- Ni₂FeGa intermetallic (space group P4/mmm): DFT (r2SCAN) hull distance 50 meV per atom, E_coh 4.41 eV atom⁻¹, density of states at the Fermi level 0.39 per eV per atom, Sommerfeld parameter γ from the bare DOS at E_F 3.68 mJ/(mol K²), volumetric mass density 8.65 g/cm³
- Fe₄Rh₅Ir₄ intermetallic (space group I4/m): DFT (r2SCAN) hull distance 63 meV per atom, E_coh 5.81 eV atom⁻¹, density of states at the Fermi level 0.91 per eV per atom, Sommerfeld parameter γ from the bare DOS at E_F 27.8 mJ/(mol K²), volumetric mass density 14.22 g/cm³, energy of formation including the spin-orbit interaction -0.094 eV atom⁻¹
- VTe (vanadium telluride) (space group P4/nmm): r2SCAN+rVV10 constant-volume heat capacity (Cv, 50 K) 16.4 J/(mol K), constant-volume heat capacity (Cv, 100 K) 31.0 J/(mol K), constant-volume heat capacity (Cv, 200 K) 43.0 J/(mol K), constant-volume heat capacity (Cv, 298 K) 46.6 J/(mol K), constant-volume heat capacity (Cv, 600 K) 49.0 J/(mol K), constant-volume heat capacity (Cv, 1000 K) 49.6 J/(mol K)
- Pd₇In₅ intermetallic (space group P2/m), temperature: melting, phases: both: ab initio molecular dynamics (r2SCAN, at a learned potential's melting point) latent heat of fusion (AIMD) 125 kJ/mol, volume change on fusion ΔV/V_s from first-principles MD 4.8 %, AIMD liquid density at the calculated melting point 9.54 g/cm³, N(E_F) of the liquid at the calculated T_m (AIMD) 0.41 per eV and atom, mean atomic volume of the crystal at the computed melting point from first-principles molecular dynamics 18.27 Å3/atom
- TaTiCo₂ intermetallic (space group P4/mmm), uniaxial strain ∥ [001]: -3%: PBEsol+DMFT γ_el 15.136 mJ/(mol K²)
- MoIr₂Al intermetallic (space group P4/mmm): DFT (r2SCAN) min. optical phonon freq. at Γ (imag. as negative) 114.1 cm^-1, orientation-averaged linear thermal expansion coefficient α_L(300 K) 7.054 ppm/°C, macroscopic Grüneisen parameter at 300 K 2.266, heat capacity at 300 K under constant pressure 93.68 J/(mol K), S(298.15 K) 119.44 J/(mol K)
- HfNb3C4 (space group R-3m): r2SCAN, quasi-harmonic to first order, at constant pressure, with the electrons' part, if any C_p(300 K) from r2SCAN 152.8 J/(mol K)
- CuHg₂AlS₄ (copper mercury aluminum sulfide) (space group I4̄): PET-OMAD-S (machine-learned potential) min. optical phonon freq. at Γ (imag. as negative) 36.26 cm^-1, orientation-averaged linear thermal expansion coefficient α_L(300 K) 4.580 ppm/°C, macroscopic Grüneisen parameter at 300 K 0.550, heat capacity at 300 K under constant pressure 181.52 J/(mol K), S(298.15 K) 282.48 J/(mol K)
- Zr3MnAl3Si2 (space group P-62m): PBEsol+DMFT γ_el 10.809 mJ/(mol K²)
- CrRh₄Ge₂ (chromium rhodium germanide) (space group R3̄m): DFT (r2SCAN) hull distance 21 meV per atom, E_coh 5.15 eV atom⁻¹, density of states at the Fermi level 0.28 per eV per atom, Sommerfeld parameter γ from the bare DOS at E_F 4.62 mJ/(mol K²), volumetric mass density 9.95 g/cm³
- HfPdAl intermetallic (space group Pnma): DFT (r2SCAN) hull distance 50 meV per atom, E_coh 5.40 eV atom⁻¹, density of states at the Fermi level 0.56 per eV per atom, Sommerfeld parameter γ from the bare DOS at E_F 3.99 mJ/(mol K²), volumetric mass density 9.96 g/cm³, energy of formation including the spin-orbit interaction -0.720 eV atom⁻¹
- TiCoGe (titanium cobalt germanide) (space group P6̄2m): DFT (r2SCAN) hull distance 0.0 meV per atom, E_coh 5.00 eV atom⁻¹, density of states at the Fermi level 0.29 per eV per atom, Sommerfeld parameter γ from the bare DOS at E_F 2.07 mJ/(mol K²), volumetric mass density 7.27 g/cm³
- LaMg₆Zn₂ intermetallic (space group P4/mmm): DFT (r2SCAN) hull distance 4 meV per atom, E_coh 2.07 eV atom⁻¹, density of states at the Fermi level 0.45 per eV per atom, Sommerfeld parameter γ from the bare DOS at E_F 9.63 mJ/(mol K²), volumetric mass density 3.38 g/cm³
- RuCoNi₂Si₈ (ruthenium cobalt nickel silicide) (space group R3̄m), 12 GPa: PBEsol+DMFT γ_el 6.55 mJ/(mol K²)
- amorphous Sn46In24Ge22Al8 oxide: r2SCAN+rVV10 (remark: a learned potential made the glass) phonon contribution to the entropy at 300 K 2.33 k_B per atom, E_ZPE 71.1 meV per atom
- Zr4Ti2In3C3 (space group C2/c): DFT (r2SCAN) hull distance 22 meV per atom, E_coh 5.98 eV atom⁻¹, density of states at the Fermi level 0.27 per eV per atom, Sommerfeld parameter γ from the bare DOS at E_F 7.7 mJ/(mol K²), volumetric mass density 6.74 g/cm³